r2SCAN+rVV10 run on Cu(001) on ZnTiO3(10−14) (ilmenite structure) finished: interfacial distance = 1.44 Å
r2SCAN+rVV10 run on Cd(0001)–Sc2O3(110) interface finished: interfacial distance = 2.49 Å
r2SCAN+rVV10 run on Pd(001)–Sr2TiO4(001) interface finished: interfacial distance = 2.38 Å
r2SCAN+rVV10 run on RuAl(110)–HfC(110) interface finished: interfacial distance = 1.77 Å
r2SCAN+rVV10 run on Cd(0001) on MgO(110) (rock salt structure) finished: interfacial distance = 2.62 Å
r2SCAN+rVV10 run on Rh(001)–Ca-ended CaSnO3(010) interface finished: interfacial distance = 2.23 Å
r2SCAN+rVV10 run on Ta(110)–corundum-type Al2O3(01−12) interface finished: interfacial distance = 2.05 Å
r2SCAN+rVV10 run on In(101)–Nb2C(01−11) interface finished: interfacial distance = 2.23 Å
r2SCAN+rVV10 run on Ni(111)–LaOCl(001) interface finished: interfacial distance = 2.18 Å
r2SCAN+rVV10 run on TiN(001)–Mg2SiO4(100) interface finished: interfacial distance = 2.10 Å
r2SCAN+rVV10 run on Al(111) on HfO2(001) (tetragonal zirconia structure) finished: interfacial distance = 1.88 Å
r2SCAN+rVV10 run on Au(001)–Y2SiO5(−111) interface finished: interfacial distance = 1.77 Å
r2SCAN+rVV10 run on Ce(001) on YF3(010) (β-YF3 structure) finished: interfacial distance = 2.09 Å
r2SCAN+rVV10 run on Au(111) on C(0001) (graphite structure) finished: interfacial distance = 3.40 Å
r2SCAN+rVV10 run on W(110)–YF3(001) interface finished: interfacial distance = 2.07 Å
r2SCAN+rVV10 run on Ir(001)–rutile-type TiO2(101) interface finished: interfacial distance = 1.53 Å
r2SCAN+rVV10 run on Pb(111)–ZrSiO4(101) interface finished: interfacial distance = 2.69 Å
r2SCAN+rVV10 run on Ru(0001)–ZnWO4(010) interface finished: interfacial distance = 1.93 Å
r2SCAN+rVV10 run on TiAl(101)–LaOBr(001) interface finished: interfacial distance = 2.58 Å
r2SCAN+rVV10 run on Pb(001)–YF3(111) interface finished: interfacial distance = 2.36 Å
r2SCAN+rVV10 run on Cr(110) on Na2O(111) (antifluorite structure) finished: interfacial distance = 2.99 Å
r2SCAN+rVV10 run on Ti(0001) on CaO(110) (rock salt structure) finished: interfacial distance = 2.27 Å
r2SCAN+rVV10 run on Pb(111) on PtCoO2(01−12) (delafossite structure) finished: interfacial distance = 1.95 Å
r2SCAN+rVV10 run on Pt(111) on La2O3(0001) (A-type sesquioxide structure) finished: interfacial distance = 2.08 Å
r2SCAN+rVV10 run on Ir(111)–MgF2(100) interface finished: interfacial distance = 2.87 Å
r2SCAN+rVV10 run on Ba(110) on Pd2Si(11−21) (Fe2P structure) finished: interfacial distance = 2.19 Å
r2SCAN+rVV10 run on RuAl(110)–LiYF4(101) interface finished: interfacial distance = 1.91 Å
r2SCAN+rVV10 run on Ag(111)–rutile-type TiO2(110) interface finished: interfacial distance = 2.02 Å
r2SCAN+rVV10 run on Ga(010) on HfN(001) (rock salt structure) finished: interfacial distance = 2.40 Å
r2SCAN+rVV10 run on AgMg(110)–zinc blende-type SiC(110) interface finished: interfacial distance = 1.97 Å